Calculated properties

We ran DFT (r2SCAN) on orthorhombic BeK2S2 (space group Ibam, No. 72) and found that its energy spacing of the two uppermost valence bands is 0.26 eV. When orthorhombic Br4Ga2Pb (space group Cmmm, No. 65) is calculated with r2SCAN+rVV10, the energy spacing of the two uppermost valence bands is 2.26 eV. When BeSiAsP (space group Cc) is calculated with DFT (r2SCAN), the energy spacing of the two uppermost valence bands is 0.01 eV. When tetragonal MoO3 (space group P4/nmm, No. 129) is calculated with DFT (r2SCAN), the energy spacing of the two uppermost valence bands is 0.66 eV. When orthorhombic F6K2O3Ta2 (space group Pnma, No. 62) is calculated with DFT (r2SCAN), the energy spacing of the two uppermost valence bands is 0.00 eV. When cubic Ba6O8Po (space group Fm-3m, No. 225) is calculated with DFT (r2SCAN), the energy spacing of the two uppermost valence bands is 0.76 eV. When Ba2ScTaSe6 (space group Fm-3m) is calculated with r2SCAN+rVV10, the energy spacing of the two uppermost valence bands is 0.00 eV. When C15H11FN2O3S (space group P-1) is calculated with r2SCAN+rVV10, the energy spacing of the two uppermost valence bands is 0.01 eV.